DFT results

When AlPt4La2Ge3 in P-4m2 is calculated with DFT-r2SCAN, the N_5d(EF) of La in states/(eV·La atom) is 0.75, the N_4f(EF) of La in states/(eV·La atom) is 0.084, the N_5d(EF) of Pt in states/(eV·Pt atom) is 0.34, the N_3p(EF) of Al in states/(eV·Al atom) is 0.50, the N_4s(EF) of Ge in states/(eV·Ge atom) is 0.031 and the N_4p(EF) of Ge in states/(eV·Ge atom) is 0.41.